DFT results

| formula | symmetry | functional | CBM spin splitting (HSE06) [meV] | HSE06+SOC band gap [eV] | VBM spin splitting (HSE06) [meV] | coefficient of the k-linear term in the valence-band-edge spin splitting calculated with HSE06 [eV Å] | HSE06 k-linear spin-splitting coefficient at the CBM [eV Å] | difference between the minimum direct gap and the fundamental gap (HSE06+SOC) [eV] |
|---|---|---|---|---|---|---|---|---|
| AuPS$_{4}$ | P-1 | HSE06 with spin-orbit coupling | 0.000 | 1.81 | 0.000 | 0.00 | 0.00 | 0.47 |